Computed values

With r2SCAN+U+rVV10, we obtain for Tl₂BaMoCl₈ (space group P2/m) a sizes of spin moments (with spin-orbit coupling, Mo) of 1.54 μB.
With r2SCAN+U+rVV10, we obtain for Mn₃SnBr₈ (space group R-3m) a sizes of spin moments (with spin-orbit coupling, Mn) of 4.58 μB.
With r2SCAN+U, we obtain for Sr₂CoSbO₆ (space group I4/mmm) a sizes of spin moments (with spin-orbit coupling, Co) of 2.98 μB.
With DFT-r2SCAN, we obtain for CsCm(SeO₄)₂ (space group P-3) a sizes of spin moments (with spin-orbit coupling, Cm) of 6.23 μB.
With r2SCAN+U, we obtain for Y₅W₂O₁₂ (space group C2/m) a sizes of spin moments (with spin-orbit coupling, W) of 0.18 μB and a net spin moment (with spin-orbit coupling) of 0.98 μB per formula unit.
With r2SCAN+U, we obtain for CrSnVO6 (space group P42nm) a sizes of spin moments (with spin-orbit coupling, Cr) of 2.36 μB.
Calculations on BaPuCl₅ (space group C2/c) with r2SCAN+U yield a sizes of spin moments (with spin-orbit coupling, Pu) of 4.54 μB and a net spin moment (with spin-orbit coupling) of 4.86 μB per formula unit.
With r2SCAN+U, we obtain for TlCuF₃ (space group I4/mcm) a sizes of spin moments (with spin-orbit coupling, Cu) of 0.78 μB.
Calculations on Fr2RbAmF6 (space group R-3m) with DFT-r2SCAN yield a sizes of spin moments (with spin-orbit coupling, Am) of 5.19 μB and a net spin moment (with spin-orbit coupling) of 5.83 μB per formula unit.
With r2SCAN+U, we obtain for Zn2CrSbO6 (space group P21/m) a sizes of spin moments (with spin-orbit coupling, Cr) of 2.46 μB and a net spin moment (with spin-orbit coupling) of 3.00 μB per formula unit.
Calculations on Pd₁₅PtCu₄ (space group P4/mmm) with DFT-r2SCAN yield a sizes of spin moments (with spin-orbit coupling, Pd) of 0.02 μB, a sizes of spin moments (with spin-orbit coupling, Pt) of 0.07 μB and a net spin moment (with spin-orbit coupling) of 0.41 μB per formula unit.
Calculations on LuCm₃V₄O₁₆ (space group C222) with DFT-r2SCAN yield a sizes of spin moments (with spin-orbit coupling, Cm) of 6.23 μB and a net spin moment (with spin-orbit coupling) of 6.83 μB per formula unit.